r²SCAN gives Ba2Sr(BO3)2 [R-3m] a Ba-projected mean phonon frequency of 99 cm⁻¹, a Sr-projected mean phonon frequency of 157 cm⁻¹, a B-projected mean phonon frequency of 881 cm⁻¹ and an O-projected mean phonon frequency of 434 cm⁻¹.